First-principles data

KNb3O8 (space group Cmcm) by r2SCAN meta-GGA -> cell volume V (48 atoms) 726.7 Å³, volume per atom 15.14 Å³
Ag3BiSe4 (space group C2/m) by r2SCAN meta-GGA -> cell volume V 372.0 Å³, number of formula units Z 2
TaMo₂ (space group Fmmm, No. 69) by DFT (PBE) -> cell volume V 198.2 Å³, number of atoms in the cell 12, volume per atom 16.52 Å³
antifluorite Be₂C by r2SCAN meta-GGA -> cell volume V 80.64 Å³, number of atoms in the cell 12, volume per atom 6.720 Å³